{"formula": "TlLaSn₂Cl₈", "sg": "#2", "xc": "r2SCAN+rVV10", "EFG tensor eigenvalue Vzz for Sn [×10²¹ V/m²]": -14.4, "quadrupole asymmetry parameter for tin": 0.15}
{"formula": "La₅RhSe₄", "sg": "#139", "xc": "r2SCAN+rVV10", "EFG tensor eigenvalue Vzz for Rh [×10²¹ V/m²]": 16.6, "quadrupole asymmetry parameter for rhodium": 0.00}
{"formula": "Fe₃Zn₄", "sg": "#176", "xc": "r²SCAN", "EFG tensor eigenvalue Vzz for Fe [×10²¹ V/m²]": 1.24, "quadrupole asymmetry parameter for iron": 0.68}
{"formula": "Rh₂MoIn", "sg": "#123", "xc": "r²SCAN", "EFG tensor eigenvalue Vzz for Rh [×10²¹ V/m²]": 2.96, "quadrupole asymmetry parameter for rhodium": 0.00, "EFG tensor eigenvalue Vzz for Mo [×10²¹ V/m²]": 2.70, "quadrupole asymmetry parameter for molybdenum": 0.00, "magnitude of e²qQ/h at the Mo site [MHz]": 1.44, "highest NQR transition frequency for Mo [MHz]": 0.431}